Calculated properties

We ran DFT-r2SCAN on a (0 1 0) slab of ZnErRbSe3 [Cmcm] and found that its surface formation energy is 0.29 J m⁻².
We ran PET-OMat-S (machine-learned potential) on AgFe2GaTe4 [P1] (remark: not the ground state) and found that its Hill-averaged shear modulus G_H is 12.34 GPa, its Hill Young's modulus E_H is 33.47 GPa, its maximum zone-centre phonon frequency ω_max of the modelled cell is 199.3 cm-1, its ΔE vs. I-42m order is 7.656 meV/atom, its Voigt-Reuss-Hill Poisson ratio ν_VRH is 0.356 and its polycrystalline longitudinal sound velocity is 3.156 km s⁻¹.
When CdSrF4 [I41/a] is calculated with DFT-r2SCAN, the hole effective mass in the ab plane is 3.7 m₀ and the m*_h,∥c is 4.8 m₀.
When FeMn3S6 [R-3] is calculated with DFT-HSE06, the calculated E_g (one spin channel) is 2.61 eV.
We ran DFT-r2SCAN on Ga2AlCrS6 [C2/c] (at 300 K) and found that its cubic-to-harmonic force ratio in percent at classical thermal displacements is 17, its four-phonon share of heat-carrying phonon scattering in per cent is 10 and its wave-like tunneling share of κ_L in percent is 5.
When Al_i in Ga4SbAs3 [P-43m] is calculated with a hydrogen-like model (on r2SCAN+rVV10's band mass) (remark: a hydrogen-like estimate), the donor ionisation energy (E_C − E_D) is 0.01 eV.
When Li2CsSbBr6 [R-3] is calculated with DFT-r2SCAN, the minimum optical phonon frequency ω_min at the Γ point (imaginary modes negative) is 31.11 cm-1, the one-third of the trace of the high-frequency dielectric tensor is 3.138, the directionally averaged long-wavelength refractive index is 1.771 and the birefringence (n_e − n_o) is -0.206.
We ran DFT-r2SCAN on BiInPd6 [P4/mmm] and found that its single-crystal elastic constant C11 is 210 GPa, its single-crystal elastic constant C12 is 125 GPa, its single-crystal elastic constant C13 is 125 GPa, its single-crystal elastic constant C33 is 207 GPa, its single-crystal elastic constant C44 is 64.4 GPa and its single-crystal elastic constant C66 is 63.0 GPa.
When Sr2Ru2GeN [Immm] is calculated with DFT-r2SCAN, the DOS(E_F) is 0.46 per eV per atom.
We ran DFT-r2SCAN on NiAm6Si2S14 [P3] and found that its volume magnetization μ_0M is 0.80 T and its spin polarisation P(E_F) is 100 %.
We ran DFT-r2SCAN on rubidium tungstate [I4/mmm] and found that its E_f is -2.23 eV atom⁻¹.
When an Ag(100) contact to 1L PtTe2 is calculated with r2SCAN+rVV10, the work per unit area to rigidly separate the interface is 0.953 J m⁻², the interfacial separation d_int is 2.622 Å and the WF of the contact is 4.360 eV.